First-principles data

According to hybrid DFT (HSE06), an As atom occupying a P lattice site in hexagonal Nb4InC2P (P-6m2, hexagonal) (substituted fraction x = 1/4) has an electronic density of states near the Fermi level (within about 0.4 eV) of 0.333 states/eV per atom.
At the DFT (r2SCAN) level, ErCr4Al8 (I4/mmm) shows a highest spin magnetic moment μ_spin in any atom-centred sphere with 4f moments left out of 2.87 Bohr magnetons and an energy difference E_non-AM − EAM between the most stable non-altermagnetic and altermagnetic orders of -206 meV per magnetic atom.
According to r²SCAN+rVV10, trigonal Fr2MnTe2S6 (P-3c1, trigonal) has a magnitude of the Mn spin magnetic moment with spin-orbit coupling of 4.35 Bohr magnetons.
At the DFT (r2SCAN) level, orthorhombic potassium silver carbonate (Ibca, orthorhombic) shows a √⟨u²⟩ per Cartesian component for K at 0 K of 0.059 Å, a √⟨u²⟩ per Cartesian component for Ag at 0 K of 0.046 Å, a √⟨u²⟩ per Cartesian component for C at 0 K of 0.056 Å and a √⟨u²⟩ per Cartesian component for O at 0 K of 0.067 Å.
At the DFT (r2SCAN) level, orthorhombic SrCuP2 (Fmm2, orthorhombic) shows a CIE 1976 lightness of 65, a CIELAB red-green coordinate a* of 0.00, a CIE b* of 4 and a chroma C* of 4.
According to r²SCAN + spin-orbit coupling, holes in NaI·2H2O (P-1) has a maximum PF/τ at 300 K of 11 ×10¹⁰ W/(m K² s), a maximum PF/τ at 600 K of 11 ×10¹⁰ W/(m K² s) and a maximum PF/τ at 900 K of 9.5 ×10¹⁰ W/(m K² s).
According to r²SCAN+rVV10, cubic SnTe (110) on a tetragonal CdZnTe2 (100) [zincblende (110)] substrate has a work of separation W_sep of 0.61 J/m2, a shortest nearest-neighbour distance across the interface of 2.89 Å and a dipole potential step across the interface of -0.05 eV.
At the HSE06 + spin-orbit coupling level, the Ga0.3125In0.6875P/In0.1875Ga0.8125As0.25P0.75 heterojunction, (001) orientation, at the in-plane lattice constant of GaAs shows a ΔEc (In0.1875Ga0.8125As0.25P0.75 relative to Ga0.3125In0.6875P) of 0.253 eV, a ΔEv (Ga0.3125In0.6875P relative to In0.1875Ga0.8125As0.25P0.75) of -0.113 eV, a computed bandgap of Ga0.3125In0.6875P of 1.670 eV and a computed bandgap of In0.1875Ga0.8125As0.25P0.75 of 1.809 eV.
According to Boltzmann equation in r²SCAN+U, 6H delafossite AgCoO2 (P63/mmc) has an off-diagonal share of the phonon thermal conductivity at 300 K in an r2SCAN+U BTE calculation of 2.56 %, an average frequency-normalised phonon broadening at 300 K from r2SCAN+U Boltzmann transport calculations of 0.38 % and an average lattice thermal conductivity at 300 K (r2SCAN+U) of 79.3 W m-1 K-1.
At the hybrid DFT (HSE06) level, triclinic Li2CaMnCl8 (P-1, triclinic) shows a computed minimum direct energy gap of 1.68 eV.
At the DFT (r2SCAN) level, trigonal BiFeIO6 (P-31c, trigonal) shows a zz component of the Bi electric-field-gradient tensor in its principal axis system of -4.71 ×10²¹ V/m², an electric field gradient asymmetry η at the bismuth nucleus of 0.00, an absolute value of eQV_zz/h at the bismuth nucleus of 48.1 MHz, a highest ν_NQR(Bi) of 8.02 MHz, a zz component of the Fe electric-field-gradient tensor in its principal axis system of 0.68 ×10²¹ V/m² and an electric field gradient asymmetry η at the iron nucleus of 0.00.
At the AM05 level, orthorhombic Ca2Hf3ZrIr4 (C222, orthorhombic) (remark: doubtful: it includes the strain energy of another functional's geometry) shows a formation energy referenced to the I4/mmm phases of CaHf2Ir2 and CaZr2Ir2 of 0.741 meV atom⁻¹.